{"formula": "LiSr3TcO6", "sg": "R-3c", "xc": "DFT-r2SCAN", "Tc 4d PDOS per atom integrated over occupied states": 4.6, "DOS-weighted average of E − E_VBM over occupied Tc 4d states [eV]": -4.44, "O 2p PDOS per atom integrated over occupied states": 5.1, "DOS-weighted average of E − E_VBM over occupied O 2p states [eV]": -3.25}
{"formula": "La2Pt4AgAl3", "sg": "P-4m2", "xc": "DFT-r2SCAN", "Ag 4d PDOS per atom integrated over occupied states": 9.8, "normalized first moment of the occupied Ag 4d projected density of states about E_F [eV]": -5.19, "Al 3p PDOS per atom integrated over occupied states": 2.1, "normalized first moment of the occupied Al 3p projected density of states about E_F [eV]": -3.35}
{"formula": "Pb2ScPaS6", "sg": "R3", "xc": "r2SCAN+rVV10", "Pb 6s PDOS per atom integrated over occupied states": 1.9, "DOS-weighted average of E − E_VBM over occupied Pb 6s states [eV]": -6.55, "Pb 6p PDOS per atom integrated over occupied states": 1.4, "Sc 3d PDOS per atom integrated over occupied states": 1.6, "Pa 6d PDOS per atom integrated over occupied states": 2.7, "Pa 5f PDOS per atom integrated over occupied states": 1.7}
{"formula": "Zr3NiIrPtAl3", "sg": "P-6", "xc": "DFT-r2SCAN", "Pt 5d PDOS per atom integrated over occupied states": 8.9, "normalized first moment of the occupied Pt 5d projected density of states about E_F [eV]": -4.04, "Al 3p PDOS per atom integrated over occupied states": 2.4, "normalized first moment of the occupied Al 3p projected density of states about E_F [eV]": -3.06}
{"formula": "Sc4Pt5Ag", "sg": "P4/mmm", "xc": "DFT-r2SCAN", "Sc 3d PDOS per atom integrated over occupied states": 1.8, "normalized first moment of the occupied Sc 3d projected density of states about E_F [eV]": -3.03, "Pt 5d PDOS per atom integrated over occupied states": 9.0, "normalized first moment of the occupied Pt 5d projected density of states about E_F [eV]": -3.61, "Ag 4d PDOS per atom integrated over occupied states": 9.8, "normalized first moment of the occupied Ag 4d projected density of states about E_F [eV]": -4.94}
{"formula": "GeB4O7", "sg": "Pmn21", "xc": "DFT-r2SCAN", "O 2p PDOS per atom integrated over occupied states": 4.9, "DOS-weighted average of E − E_VBM over occupied O 2p states [eV]": -4.78}
{"formula": "LaPd2Sn2", "sg": "P4/nmm", "xc": "DFT-r2SCAN", "Sn 5s PDOS per atom integrated over occupied states": 1.4, "normalized first moment of the occupied Sn 5s projected density of states about E_F [eV]": -7.67, "Sn 5p PDOS per atom integrated over occupied states": 2.7, "normalized first moment of the occupied Sn 5p projected density of states about E_F [eV]": -2.84}
{"formula": "Ba2Ga3Al4Sn", "sg": "P-4m2", "xc": "DFT-r2SCAN", "Al 3p PDOS per atom integrated over occupied states": 2.2, "normalized first moment of the occupied Al 3p projected density of states about E_F [eV]": -3.54, "Sn 5s PDOS per atom integrated over occupied states": 1.3, "normalized first moment of the occupied Sn 5s projected density of states about E_F [eV]": -7.75, "Sn 5p PDOS per atom integrated over occupied states": 2.9, "normalized first moment of the occupied Sn 5p projected density of states about E_F [eV]": -3.46}
{"formula": "LaYSc4", "sg": "Cmcm", "xc": "DFT-r2SCAN", "La 5d PDOS per atom integrated over occupied states": 2.9, "normalized first moment of the occupied La 5d projected density of states about E_F [eV]": -1.17, "La 4f PDOS per atom integrated over occupied states": 0.1, "normalized first moment of the occupied La 4f projected density of states about E_F [eV]": -0.42, "Y 4d PDOS per atom integrated over occupied states": 2.3, "normalized first moment of the occupied Y 4d projected density of states about E_F [eV]": -1.05}
{"formula": "C4H14F2N2O10P2U2", "sg": "P-1", "xc": "r2SCAN+rVV10", "O 2p PDOS per atom integrated over occupied states": 4.7, "DOS-weighted average of E − E_VBM over occupied O 2p states [eV]": -2.23, "F 2p PDOS per atom integrated over occupied states": 5.5, "DOS-weighted average of E − E_VBM over occupied F 2p states [eV]": -3.16}
{"formula": "C22H28I2N4O2PtS2", "sg": "P-1", "xc": "r2SCAN+rVV10", "C 2p PDOS per atom integrated over occupied states": 2.7, "DOS-weighted average of E − E_VBM over occupied C 2p states [eV]": -5.09, "O 2p PDOS per atom integrated over occupied states": 4.6, "DOS-weighted average of E − E_VBM over occupied O 2p states [eV]": -3.96, "S 3p PDOS per atom integrated over occupied states": 4.2, "DOS-weighted average of E − E_VBM over occupied S 3p states [eV]": -2.84}
{"formula": "full-Heusler Ru2CrAl", "sg": "Fm-3m", "xc": "DFT-r2SCAN", "Ru 4d PDOS per atom integrated over occupied states": 7.4, "normalized first moment of the occupied Ru 4d projected density of states about E_F [eV]": -2.55, "Cr 3d PDOS per atom integrated over occupied states": 4.9, "normalized first moment of the occupied Cr 3d projected density of states about E_F [eV]": -2.22, "Al 3p PDOS per atom integrated over occupied states": 2.2, "normalized first moment of the occupied Al 3p projected density of states about E_F [eV]": -3.43}
{"formula": "CrCoNi2", "sg": "I-4m2", "xc": "DFT-r2SCAN", "Cr 3d PDOS per atom integrated over occupied states": 5.1, "normalized first moment of the occupied Cr 3d projected density of states about E_F [eV]": -2.54, "Co 3d PDOS per atom integrated over occupied states": 7.8, "normalized first moment of the occupied Co 3d projected density of states about E_F [eV]": -2.56, "Ni 3d PDOS per atom integrated over occupied states": 8.8, "normalized first moment of the occupied Ni 3d projected density of states about E_F [eV]": -2.24}
{"formula": "RbKPtS2", "sg": "Imm2", "xc": "r2SCAN+rVV10", "S 3p PDOS per atom integrated over occupied states": 4.9, "DOS-weighted average of E − E_VBM over occupied S 3p states [eV]": -2.98}
{"formula": "β-SbO2", "sg": "C2/c", "xc": "DFT-r2SCAN", "Sb 5s PDOS per atom integrated over occupied states": 1.1, "DOS-weighted average of E − E_VBM over occupied Sb 5s states [eV]": -6.77, "Sb 5p PDOS per atom integrated over occupied states": 1.3, "DOS-weighted average of E − E_VBM over occupied Sb 5p states [eV]": -4.43, "O 2p PDOS per atom integrated over occupied states": 5.1, "DOS-weighted average of E − E_VBM over occupied O 2p states [eV]": -3.03}
{"formula": "W2Fe", "sg": "I4/mcm", "xc": "DFT-r2SCAN", "W 5d PDOS per atom integrated over occupied states": 5.0, "normalized first moment of the occupied W 5d projected density of states about E_F [eV]": -2.81, "Fe 3d PDOS per atom integrated over occupied states": 6.9, "normalized first moment of the occupied Fe 3d projected density of states about E_F [eV]": -2.21}
{"formula": "ZnCo2F6", "sg": "P-31m", "xc": "r2SCAN+U", "Zn 3d PDOS per atom integrated over occupied states": 10, "DOS-weighted average of E − E_VBM over occupied Zn 3d states [eV]": -4.16, "Co 3d PDOS per atom integrated over occupied states": 7.1, "DOS-weighted average of E − E_VBM over occupied Co 3d states [eV]": -2.21, "F 2p PDOS per atom integrated over occupied states": 5.7, "DOS-weighted average of E − E_VBM over occupied F 2p states [eV]": -4.10}
{"formula": "Au2ZnSb", "sg": "C2/m", "xc": "DFT-r2SCAN", "Au 5d PDOS per atom integrated over occupied states": 9.7, "normalized first moment of the occupied Au 5d projected density of states about E_F [eV]": -4.73, "Zn 3d PDOS per atom integrated over occupied states": 10, "normalized first moment of the occupied Zn 3d projected density of states about E_F [eV]": -7.60, "Sb 5s PDOS per atom integrated over occupied states": 1.9, "normalized first moment of the occupied Sb 5s projected density of states about E_F [eV]": -9.27}
{"formula": "RaSrY4O8", "sg": "Pmc21", "xc": "DFT-r2SCAN", "Y 4d PDOS per atom integrated over occupied states": 1.2, "DOS-weighted average of E − E_VBM over occupied Y 4d states [eV]": -1.88, "O 2p PDOS per atom integrated over occupied states": 5.1, "DOS-weighted average of E − E_VBM over occupied O 2p states [eV]": -1.29}
{"formula": "K2TcBr5Cl", "sg": "I4mm", "xc": "r2SCAN+rVV10", "K 3p PDOS per atom integrated over occupied states": 6.0, "DOS-weighted average of E − E_VBM over occupied K 3p states [eV]": -12.41, "Tc 4d PDOS per atom integrated over occupied states": 5.3, "DOS-weighted average of E − E_VBM over occupied Tc 4d states [eV]": -2.71, "Br 4p PDOS per atom integrated over occupied states": 5.4, "DOS-weighted average of E − E_VBM over occupied Br 4p states [eV]": -1.72}
{"formula": "Cs2Pb(CO3)2", "sg": "R-3m", "xc": "DFT-r2SCAN", "C 2p PDOS per atom integrated over occupied states": 1.4, "DOS-weighted average of E − E_VBM over occupied C 2p states [eV]": -5.74, "O 2p PDOS per atom integrated over occupied states": 4.8, "DOS-weighted average of E − E_VBM over occupied O 2p states [eV]": -2.91}
{"formula": "BaPd2Ge", "sg": "Cmcm", "xc": "DFT-r2SCAN", "Ge 4p PDOS per atom integrated over occupied states": 3.2, "normalized first moment of the occupied Ge 4p projected density of states about E_F [eV]": -3.22}
{"formula": "C26H22CuN4O10", "sg": "P-1", "xc": "r2SCAN+rVV10", "C 2p PDOS per atom integrated over occupied states": 2.7, "DOS-weighted average of E − E_VBM over occupied C 2p states [eV]": -5.65, "O 2p PDOS per atom integrated over occupied states": 4.6, "DOS-weighted average of E − E_VBM over occupied O 2p states [eV]": -4.19}
{"formula": "Ti4C3", "sg": "R-3m", "xc": "DFT-r2SCAN", "Ti 3d PDOS per atom integrated over occupied states": 2.8, "normalized first moment of the occupied Ti 3d projected density of states about E_F [eV]": -2.57, "C 2p PDOS per atom integrated over occupied states": 3.4, "normalized first moment of the occupied C 2p projected density of states about E_F [eV]": -3.25}
{"formula": "C17H14ClNO5", "sg": "P-1", "xc": "r2SCAN+rVV10", "N 2p PDOS per atom integrated over occupied states": 3.9, "DOS-weighted average of E − E_VBM over occupied N 2p states [eV]": -5.80, "Cl 3p PDOS per atom integrated over occupied states": 5.1, "DOS-weighted average of E − E_VBM over occupied Cl 3p states [eV]": -3.02}
{"formula": "Y4NiGa12", "sg": "Im-3m", "xc": "DFT-r2SCAN", "Ga 4p PDOS per atom integrated over occupied states": 2.0, "normalized first moment of the occupied Ga 4p projected density of states about E_F [eV]": -3.44}
{"formula": "Ba5BiSbO2", "sg": "P4/mmm", "xc": "r2SCAN+rVV10", "Sb 5s PDOS per atom integrated over occupied states": 1.8, "DOS-weighted average of E − E_VBM over occupied Sb 5s states [eV]": -7.82, "Sb 5p PDOS per atom integrated over occupied states": 4.8, "DOS-weighted average of E − E_VBM over occupied Sb 5p states [eV]": -1.03, "O 2p PDOS per atom integrated over occupied states": 5.3, "DOS-weighted average of E − E_VBM over occupied O 2p states [eV]": -2.52}
{"formula": "AgPd2O4", "sg": "C2/m", "xc": "DFT-r2SCAN", "Ag 4d PDOS per atom integrated over occupied states": 9.8, "normalized first moment of the occupied Ag 4d projected density of states about E_F [eV]": -3.40, "Pd 4d PDOS per atom integrated over occupied states": 8.1, "normalized first moment of the occupied Pd 4d projected density of states about E_F [eV]": -4.43, "O 2p PDOS per atom integrated over occupied states": 4.8, "normalized first moment of the occupied O 2p projected density of states about E_F [eV]": -4.92}
{"formula": "ordered Ba0.625Sr0.125Ca0.25", "sg": "Cmcm", "xc": "DFT-r2SCAN", "Ba 5p PDOS per atom integrated over occupied states": 6.0, "normalized first moment of the occupied Ba 5p projected density of states about E_F [eV]": -14.70}
{"formula": "RhCuAuZn", "sg": "Pmmm", "xc": "DFT-r2SCAN", "Zn 3d PDOS per atom integrated over occupied states": 10, "normalized first moment of the occupied Zn 3d projected density of states about E_F [eV]": -7.13}
{"formula": "Y3Ni4Ge4", "sg": "Immm", "xc": "DFT-r2SCAN", "Ge 4p PDOS per atom integrated over occupied states": 3.1, "normalized first moment of the occupied Ge 4p projected density of states about E_F [eV]": -2.98}
{"formula": "Rb2KAsF6", "sg": "Fm-3m", "xc": "DFT-r2SCAN", "As 4p PDOS per atom integrated over occupied states": 1.2, "DOS-weighted average of E − E_VBM over occupied As 4p states [eV]": -5.55, "F 2p PDOS per atom integrated over occupied states": 5.7, "DOS-weighted average of E − E_VBM over occupied F 2p states [eV]": -3.73}